First-principles data

Task: estimate the PET-OMat result for rhombohedral CrYbN<sub>2</sub> [R-3m, rhombohedral].
Answer: isochoric thermal pressure coefficient γ<sub>V</sub> (ML potential, 300 K) 3.97 MPa/K

Q: What does r2SCAN+rVV10 give for δ-niobium(III) nitride?
A: The theoretical band gap is 0.00 eV.
As measured, NbN (Fm-3m) has a band gap of 0 eV (δ, cubic, a metal, no gap).

Q: What does DFT-r2SCAN give for trigonal Mg<sub>5</sub>BaSb<sub>4</sub> [P-3m1, trigonal]?
A: The theoretical band gap is 0.74 eV.

Task: estimate the Boltzmann equation in r2SCAN result for Cs2HfF6 [P-3m1] (temperature: 300).
Answer: ⟨Γ/ω⟩ (phonon BTE, r2SCAN, 300 K) 12.1 %